| Compound | Symmetry | System | Method | Result |
|---|---|---|---|---|
| ZrSiSe0.75S0.25 | P4/nmm, No. 129 | substitutionally disordered alloy | DFT (r2SCAN) | atomic volume 18.3 Å^3/atom |
| Au4Pt2Ca | I4/mmm, No. 139 | +2.4% [110] uniaxial strain, lateral dimensions fixed | hybrid DFT (HSE06) | theoretical electronic band gap 0.00 eV |